Calculated properties

Na3Sn2ClF6 [R-3c] was studied in r2SCAN+rVV10, where its unit cell volume (hexagonal axes, Z = 6) equals 1178 Å³ and its volume per atom equals 16.36 Å³.
PtPd$_2$Rh$_3$O$_6$ [C2/m] was studied in MACE-MPA-0 (machine-learned potential), where its unit cell volume (24 atoms) equals 301.2 Å³.
BiLuBa$_2$O$_6$ [R-3] was studied in DFT (r2SCAN), where its unit cell volume (hexagonal axes) equals 465.0 Å³ and its number of formula units Z equals 3.
CoCuZnGa2 [P3m1] was studied in DFT (r2SCAN), where its unit cell volume (5 atoms) equals 69.15 Å³.
Within r2SCAN+D3(BJ), SrAgBi [F-43m] is found to have a unit cell volume (12 atoms) of 358.2 Å³.
Within DFT-PBEsol, Ag4S3O3 [P1] is found to have a unit cell volume of 161.6 Å³ and a number of formula units Z of 1.
Within DFT-PBEsol, TaSiC$_2$ [P-4m2] is found to have a unit cell volume (4 atoms) of 48.99 Å³.
Within hybrid DFT (HSE06), HfAu2Mg [P4/mmm] is found to have a unit cell volume (4 atoms) of 74.53 Å³.
monoclinic disilver carbonate was studied in DFT-PBEsol, where its unit cell volume equals 147.7 Å³, its number of atoms in the cell equals 12 and its volume per atom equals 12.31 Å³.
Within hybrid DFT (HSE06), B1 indium mononitride is found to have a unit cell volume of 99.92 Å³ and a number of atoms in the cell of 8.
Within BEEF-vdW, Ca2HfNbN4 [P2/m] is found to have a unit cell volume of 101.6 Å³ and a number of formula units Z of 1.
FrFeMo2O8 [P-3] was studied in r2SCAN+U, where its unit cell volume (12 atoms) equals 227.9 Å³.
Within PET-MAD-S 1.6 (machine-learned potential), cadmium tin diphosphide (CdSnP$_2$) [P3m1] is found to have a unit cell volume (Z = 1) of 103.2 Å³.
CrFe4Ni3 [C2] was studied in DFT-PBEsol (remark: doubtful), where its unit cell volume (Z = 2) equals 171.2 Å³.
zinc silicon nitride (ZnSiN$_2$) [R-3m] was studied in DFT-PBEsol, where its unit cell volume (hexagonal axes) equals 148.1 Å³, its number of formula units Z equals 3 and its volume per atom equals 12.34 Å³.
H$_3$OBr [R3m] was studied in rVV10, where its unit cell volume (hexagonal axes) equals 195.8 Å³, its number of formula units Z equals 3 and its volume per atom equals 13.05 Å³.